Simulation summary

formula	symmetry	system	theory	calculated Kane energy of the transition across the least direct gap [eV]
Sr3Sn2GeTe6	Pm	gap: HSE06, wavelength: 589, thickness: 500	DFT-r2SCAN	2.31
Mg2SbN3	C2/m, No. 12	-	DFT-r2SCAN	2.72